Task: estimate the MACE-MPA-0 (machine-learned potential) result for orthorhombic As<sub>4</sub>SSc<sub>5</sub> (Immm, orthorhombic).
Answer: conventional cell volume 402.3 Å³ and number of formula units Z 2

Q: What does r2SCAN+SOC give for Sc2GaC (P63/mmc)?
A: The cell volume V (8 atoms) is 138.0 Å³ and the volume per atom is 17.25 Å³.

Task: estimate the r²SCAN result for monoclinic Cs<sub>2</sub>S<sub>3</sub>Si (C2/m, monoclinic).
Answer: unit cell volume (24 atoms) 810.5 Å³

Task: estimate the r²SCAN result for monoclinic Nb<sub>6</sub>O<sub>13</sub> (C2/m, monoclinic).
Answer: unit cell volume (38 atoms) 519.1 Å³ and volume per atom 13.66 Å³

Q: What does GGA-PBE give for antifluorite Na<sub>2</sub>O?
A: The unit-cell volume (Z = 4) is 175.1 Å³ and the volume per atom is 14.59 Å³.

Q: What does N12 give for tetragonal Ge<sub>4</sub>MoTaTi<sub>4</sub>Zr<sub>2</sub> (I4mm, tetragonal)?
A: The unit cell volume (24 atoms) is 392.5 Å³.

Q: What does PET-MAD-S 1.6 (machine-learned potential) give for O<sub>3</sub>SiZn ilmenite?
A: The volume of the unit cell (hexagonal axes) is 268.5 Å³ and the number of atoms in the cell is 30.

Q: What does GGA-PBEsol give for tetragonal FeIn<sub>3</sub>Ir<sub>4</sub> (P4/mmm, tetragonal)?
A: The unit cell volume is 125.9 Å³ and the number of atoms in the cell is 8.

Q: What does HSE give for tetragonal BeSe<sub>4</sub>Zn<sub>3</sub> (I-42m, tetragonal)?
A: The unit cell volume is 343.4 Å³ and the number of atoms in the cell is 16.

Task: estimate the OFR2 result for tetragonal Ag<sub>2</sub>AuCaY<sub>2</sub> (I4mm, tetragonal).
Answer: unit cell volume (Z = 4) 557.0 Å³

Q: What does MS2 give for cubic Cu<sub>7</sub>Ge (Fm-3m, cubic)?
A: The unit cell volume is 372.3 Å³ and the number of atoms in the cell is 32.

Task: estimate the GGA-PBE result for WC-type NV (P-6m2, hexagonal).
Answer: cell volume V 17.38 Å³ and number of formula units Z 1